DFT results

| formula | theory | interface energy [J/m²] |
|---|---|---|
| PtSi on top of N-terminated diamond(001) | r2SCAN meta-GGA | 3.07 |
| LaSi2 on top of O-terminated diamond(110) | r2SCAN meta-GGA | -3.58 |
| Tl on top of AlSb(110) | r2SCAN meta-GGA | 0.58 |
| WB on top of Si(001) | r2SCAN meta-GGA | 1.94 |